Sr3Sc2O5Br2 in I4/mmm was studied in r2SCAN+rVV10, where its stiffness matrix element C<sub>11</sub> equals 163 GPa, its stiffness matrix element C<sub>12</sub> equals 86.5 GPa, its stiffness matrix element C<sub>13</sub> equals 32.2 GPa, its stiffness matrix element C<sub>33</sub> equals 59.3 GPa, its stiffness matrix element C<sub>44</sub> equals 38.2 GPa and its stiffness matrix element C<sub>66</sub> equals 80.5 GPa.

Within r2SCAN, GeO<sub>6</sub>Si<sub>2</sub> in C2 (temperature: 300) is found to have a r2SCAN BTE lattice thermal conductivity along c at 300 K of 8.94 W/m-K.

Within r2SCAN, HLaTe in P-6m2 is found to have a ρ of 6.41 g cm⁻³, an E<sub>hull</sub> (compound itself excluded from the hull) of -101 meV per atom and an energy of cohesion of 4.33 eV per atom.

AgAuPt<sub>2</sub> in R3m was studied in r2SCAN, where its V/N equals 16 Å^3/atom.

As<sub>O</sub> in melt-quenched amorphous Si<sub>0.4</sub>N<sub>0.4</sub>O<sub>0.2</sub> (avg. over sites) was studied in HSE06 (remark: this method missed its lab check in oxides; a learned potential made the glass), where its E<sub>t</sub> − E<sub>V</sub>, vertical transition +1 → 0 equals 3.54 eV, its energy separation from the vertical +1 → 0 level up to the conduction band edge equals 1.14 eV, its E<sub>t</sub> − E<sub>V</sub>, vertical transition 0 → +1 equals 0.19 eV, its energy separation from the vertical 0 → +1 level up to the conduction band edge equals 4.59 eV, its E<sub>t</sub> − E<sub>V</sub>, vertical transition 0 → -1 equals 3.14 eV and its energy separation from the vertical 0 → -1 level up to the conduction band edge equals 1.54 eV.

Within PBEsol, BiInS2 in P63/mcm is found to have a rigidity modulus of 13 GPa and a Young's modulus E of 37 GPa.

Within HISS, KSnBr3 in Cmcm is found to have a calculated E<sub>g</sub> of 3.0 eV.

Al<sub>8</sub>CuY<sub>2</sub> in P4/mmm was studied in r2SCAN, where its imaginary dielectric function ε<sub>2</sub> (interband only) at 0.5 eV equals 57, its imaginary dielectric function ε<sub>2</sub> (interband only) at 0.75 eV equals 42, its imaginary dielectric function ε<sub>2</sub> (interband only) at 1 eV equals 24, its imaginary dielectric function ε<sub>2</sub> (interband only) at 1.25 eV equals 19, its imaginary dielectric function ε<sub>2</sub> (interband only) at 1.5 eV equals 23 and its imaginary dielectric function ε<sub>2</sub> (interband only) at 2 eV equals 26.

Within r2SCAN with HSE06 band edges, Fe<sub>Nb</sub> in Ba<sub>4</sub>Nb<sub>2</sub>O<sub>12</sub>Te in R3m (3a site at (0, 0, 0.29)) is found to have a ZPL for capture of a valence-band hole (initial charge state -4) of 2.95 eV, a Franck–Condon relaxation energy on hole trapping by the -4 charge state of 0.77 eV, an average vibrational quantum for hole capture by a center of charge -4 of 50 meV and a full width at half maximum of the emission band at 300 K for hole capture at charge -4 of 0.54 eV.

Within r2SCAN+rVV10 with HSE06 band edges, N<sub>Se</sub> in AsInSe<sub>3</sub> in Cmc2<sub>1</sub> (lattice site 4a (0 0.42 0.32), growth environment most favourable for its incorporation) is found to have a formation energy in the +1 charge state with the Fermi level at the valence band maximum of 3.81 eV, a formation energy in the 0 charge state with the Fermi level at the valence band maximum of 3.23 eV and a formation energy in the -1 charge state with the Fermi level at the valence band maximum of 3.24 eV.

CsKPtS<sub>2</sub> in Imm2 was studied in r2SCAN+rVV10, where its energy spacing of the two uppermost valence bands equals 1.08 eV.

As<sub>Te</sub> in Rb<sub>2</sub>Te<sub>3</sub> in Pnma (Wyckoff 4c, x = 0.38, y = 0.25, z = 0.17) was studied in r2SCAN+rVV10 with HSE06 band edges, where its full width at half maximum of the emission band at 300 K for hole capture at charge -1 equals 0.27 eV.

Within r2SCAN+rVV10, RbSbSr in Pnma is found to have a m<sub>e</sub>* along a of 0.21 m₀, an electron effective mass along b of 0.24 m₀ and an electron effective mass along c of 0.25 m₀.

C<sub>3</sub>Cu<sub>2</sub>S<sub>3</sub> in P-1 (evaluated at temperature T = 300 K) was studied in r2SCAN, where its cubic anharmonic force as a percentage of the harmonic force at classical thermal displacements equals 13, its percent 4-phonon contribution to τ⁻¹ of heat-carrying phonons equals 19 and its 100 × κ<sub>C</sub>/(κ<sub>P</sub> + κ<sub>C</sub>) equals 25.

Within GW (G0W0@HSE06), thortveitite-type scandium pyrogermanate is found to have a calculated E<sub>g</sub> of 7.3 eV.

Within r2SCAN + SOC, Cl<sub>6</sub>Pb<sub>2</sub>Pd in P2<sub>1</sub>/c (remark: The undoped crystal's own electrons and holes change the coefficient by 10 μV/K or more up to 10¹⁸ per cm³ at 900 K, and the second set's often at heavier doping and lower temperature too. Those values hang on the gap, and on giving electrons and holes the same relaxation time. r2SCAN usually makes a gap too narrow. HSE06 gives these bands a gap of 2.83 eV) is found to have a thermoelectric power of the undoped crystal at 900 K with density-of-states scattering of 583 μV K⁻¹.